Compound; Space group; Theory; Maximum principal index of refraction at λ = 532 nm
orthorhombic WMg₃N₄; Pmn2₁; r2SCAN with the gap of HSE06, with independent particles; 2.29